DFT results

Q: What does LDA give for CSe2 (space group Pa-3)?
A: The unit cell volume is 179.0 Å³ and the number of formula units Z is 4.

Q: What does r2SCAN give for Ga5NP3As (space group #160)?
A: The cell volume V (hexagonal axes, Z = 3) is 567.3 Å³ and the volume per atom is 18.91 Å³.

Q: What does optB88-vdW give for α-Sn (space group #227)?
A: The unit cell volume is 292.5 Å³ and the number of atoms in the cell is 8.

Task: estimate the r2SCAN result for CaAu4As2 (space group #166).
Answer: unit cell volume (hexagonal axes) 422.0 Å³ and number of atoms in the cell 21

Q: What does PBEsol give for Rb3NbCO8 (space group #8)?
A: The unit-cell volume (Z = 2) is 445.7 Å³ and the volume per atom is 17.14 Å³.

Task: estimate the PBEsol result for CmPd3 (space group #221).
Answer: unit cell volume (4 atoms) 68.37 Å³ and volume per atom 17.09 Å³

Q: What does r2SCAN+D4 give for SrCa3O4 (space group #215)?
A: The conventional cell volume is 148.2 Å³, the number of formula units Z is 1 and the volume per atom is 18.52 Å³.

Q: What does PBEsol give for Ti3B2 (space group #127)?
A: The unit-cell volume (Z = 2) is 114.6 Å³ and the volume per atom is 11.46 Å³.